{"compound": "rhombohedral YAgOTe", "space_group": "R-3m", "method": "HSE06", "cell volume V (hexagonal axes, Z = 6) [Å³]": 501.3}
{"compound": "monoclinic In2TeS5", "space_group": "P2_1/c", "method": "r²SCAN+rVV10", "unit cell volume [Å³]": 1556, "number of atoms in the cell": 64}
{"compound": "tetragonal RbCl2", "space_group": "I4/mmm", "method": "PBEsol+D3(BJ)", "cell volume V (12 atoms) [Å³]": 365.9, "volume per atom [Å³]": 30.49}
{"compound": "trigonal Ti3Cu2As4", "space_group": "P-3m1", "method": "r2SCAN", "unit cell volume [Å³]": 150.5, "number of atoms in the cell": 9}
{"compound": "triclinic SrCu2TiO4", "space_group": "P-1", "method": "HSE06", "cell volume V [Å³]": 225.9, "number of formula units Z": 2}
{"compound": "HfMo3N4", "space_group": "C2/m", "method": "r2SCAN", "conventional cell volume (Z = 2) [Å³]": 167.6}
{"compound": "rhombohedral Ni3S2", "space_group": "R32", "method": "PBEsol", "unit cell volume (hexagonal axes) [Å³]": 192.9, "number of formula units Z": 3}
{"compound": "tetragonal ThTiAsO", "space_group": "P4/nmm", "method": "r2SCAN", "conventional cell volume (8 atoms) [Å³]": 143.2}
{"compound": "tetragonal Ag6O2ClBr", "space_group": "P4/mmm", "method": "SevenNet-0 (machine-learned potential)", "volume of the conventional unit cell [Å³]": 181.3, "number of atoms in the cell": 10}
{"compound": "orthorhombic La3Zn2Ga", "space_group": "Cmmm", "method": "HSE06", "unit cell volume (12 atoms) [Å³]": 324.7}
{"compound": "SmScSb", "space_group": "I4/mmm", "method": "PBE", "volume of the unit cell [Å³]": 322.1, "number of atoms in the cell": 12}
{"compound": "Ta3N4", "space_group": "Cmmm", "method": "r2SCAN", "volume of the unit cell [Å³]": 160.6, "number of formula units Z": 2, "volume per atom [Å³]": 11.47}
{"compound": "rocksalt HfN", "space_group": "Fm-3m", "method": "LDA", "unit cell volume (8 atoms) [Å³]": 88.88}
{"compound": "orthorhombic BaO2", "space_group": "Immm", "method": "HSE06", "unit cell volume [Å³]": 109.6, "number of formula units Z": 2}
{"compound": "cubic PmPd6Bi", "space_group": "Fm-3m", "method": "r2SCAN", "unit-cell volume [Å³]": 560.3, "number of formula units Z": 4}
{"compound": "rhombohedral Nb2WTiC4", "space_group": "R3m", "method": "PBEsol", "volume of the unit cell (hexagonal axes) [Å³]": 252.6, "number of formula units Z": 3}
{"compound": "Ti2VTa2C5", "space_group": "R-3m", "method": "PET-MAD-S 1.6 (machine-learned potential)", "unit cell volume (hexagonal axes) [Å³]": 309.4, "number of formula units Z": 3}
{"compound": "tetragonal Li7BiS2", "space_group": "I4_1md", "method": "PBE", "volume of the conventional unit cell [Å³]": 682.4, "number of formula units Z": 4}
{"compound": "tetragonal SrCa6Cd", "space_group": "P4/mmm", "method": "PET-OMat-S (machine-learned potential)", "remark": "doubtful: it relaxed to a cell whose proportions differ from the given one's by over 8%", "unit cell volume [Å³]": 316.5, "number of atoms in the cell": 8}
{"compound": "trigonal TiSi5C6", "space_group": "P3m1", "method": "PBE", "unit cell volume (12 atoms) [Å³]": 131.3, "volume per atom [Å³]": 10.94}
{"compound": "orthorhombic Cu3AsP2Cl2", "space_group": "Fmm2", "method": "PET-OMAD-S (machine-learned potential)", "cell volume V (Z = 4) [Å³]": 606.7, "volume per atom [Å³]": 18.96}
{"compound": "tetragonal MnCo5Zn4", "space_group": "P4/mmm", "method": "r2SCAN", "volume of the conventional unit cell (10 atoms) [Å³]": 120.1}
{"compound": "M-LiTa3O8", "method": "r2SCAN", "conventional cell volume (Z = 4) [Å³]": 550.1}
{"compound": "Pb2SSe", "space_group": "R-3m", "method": "LDA", "unit-cell volume (hexagonal axes) [Å³]": 308.9, "number of formula units Z": 3}
{"compound": "rhombohedral Zr3TiSe8", "space_group": "R-3m", "method": "r²SCAN+rVV10", "unit cell volume (hexagonal axes) [Å³]": 917.6, "number of formula units Z": 3, "volume per atom [Å³]": 25.49}
{"compound": "orthorhombic TiV4Mo", "space_group": "Cmmm", "method": "PBEsol", "unit-cell volume [Å³]": 166.0, "number of atoms in the cell": 12}
{"compound": "Hf2Ag", "space_group": "I4/mmm", "method": "r2SCAN", "cell volume V (6 atoms) [Å³]": 122.8}
{"compound": "monoclinic La5ScP6", "space_group": "C2/m", "method": "r2SCAN", "cell volume V [Å³]": 633.5, "number of atoms in the cell": 24, "volume per atom [Å³]": 26.40}
{"compound": "trigonal GaSnSb", "space_group": "P-3m1", "method": "r2SCAN", "conventional cell volume (6 atoms) [Å³]": 187.8, "volume per atom [Å³]": 31.30}
{"compound": "rhombohedral SrPtBr6", "space_group": "R-3m", "method": "PET-OMat-S+D3(BJ) (machine-learned potential)", "volume of the conventional unit cell (hexagonal axes) [Å³]": 792.3, "number of atoms in the cell": 24, "volume per atom [Å³]": 33.01}
{"compound": "tetragonal W2SnP", "space_group": "P4mm", "method": "r2SCAN", "volume of the conventional unit cell (Z = 1) [Å³]": 66.38}
{"compound": "tetragonal Lu2NbPO8", "space_group": "P-42m", "method": "mBEEF", "unit-cell volume [Å³]": 134.0, "number of atoms in the cell": 12}